First-principles data

Formula; Symmetry; Case; Method; Remark; Result
potassium copper oxide (KCuO₂); Cmcm; at a temperature of 300 K; r²SCAN; -; "median speed (heat carriers along the best direction) 3.9 km/s; median lifetime (heat carriers along the best direction) 1.5 ps"
Cu4Si2S4TeSe; Cm; -; GGA-PBEsol; -; "longitudinal speed of sound in a polycrystal 5.220 km/s; transverse speed of sound in a polycrystal 2.717 km/s; elastic Debye temperature 340.0 K"
TlMnSeF₂; P4/mmm; -; r²SCAN; -; "mean Bader charge (Tl) 0.74 e; mean Bader charge (Mn) 1.60 e; mean Bader charge (Se) -0.71 e; mean Bader charge (F) -0.81 e"
K₃OCl; Pnma; (010) slab, terminated by KCl over K, from the bulk band edges; r2SCAN+rVV10; -; surface ionization energy 2.52 eV
barium iron oxide (BaFe₂O₄); P6₃22; -; r2SCAN+U; "has imaginary modes; without LO-TO splitting"; top optical phonon 844 cm⁻¹
ZrTi2N3; Immm; -; r²SCAN; metallic, and in good metals electrons carry most of the heat; "bulk over shear modulus 1.59; longitudinal sound speed 9.12 km/s; transverse sound speed 5.33 km/s; mean sound speed 5.91 km/s; Debye temperature 806 K; minimum lattice thermal conductivity 2.3 W/(m K)"
Bi₃Se₄(0001) grown on XeF₂(110); -; -; r2SCAN+rVV10; this method failed a lab check: work of separation; work of separation 0.17 J/m²
ZnSnAsP; I2₁2₁2₁; Mn(Sn) center, at the allowed chemical potentials that minimize its formation energy; r2SCAN with HSE06 band edges; further charges may be stable; "formation energy with Fermi level at valence band top (charge -1) 1.62 eV; formation energy with Fermi level at valence band top (charge -2) 2.24 eV"